Simulation summary

We ran DFT (PBEsol) on Co4La2SbAs3 (space group Amm2) and found that its magnetization M is 0.33 μ_B/atom.
When Co6BaS8 (space group R-3) is calculated with r2SCAN meta-GGA, the magnetization M is 0.00 μ_B/atom.
We ran r²SCAN+U on BaMn2O4 (space group P21/m) and found that its magnetization M is 0.00 μ_B/atom.
We ran r2SCAN meta-GGA on Rb2Ca2NpO6 (space group C2/m) and found that its magnetization M is 0.09 μ_B/atom.
When ThBiY2O4 (space group P4/mmm) is calculated with r2SCAN meta-GGA, the magnetization M is 0.00 μ_B/atom.
We ran r2SCAN meta-GGA on NaI3O8 (space group P-4) and found that its magnetization M is 0.00 μ_B/atom.
When Al4Mn13Bi2Ge2O28 (space group C2/m) is calculated with r²SCAN+U (remark: the magnetic order is undecided), the magnetization M is 0.10 μ_B/atom.
When C3H12CuN2O9S (space group P-1) is calculated with r²SCAN+rVV10, the magnetization M is 0.04 μ_B/atom.
When K2TlY2ScS6 (space group C2/m) is calculated with B3LYP, the magnetization M is 0.00 μ_B/atom.
When BeZnO2 (space group I-42d) is calculated with r²SCANh, the magnetization M is 0.00 μ_B/atom.
We ran DFT (PBEsol) on Cd2Na (space group P6/mmm) and found that its magnetization M is 0.00 μ_B/atom.
We ran r2SCAN meta-GGA on Ti24W32C39 (space group R-3m) and found that its magnetization M is 0.00 μ_B/atom.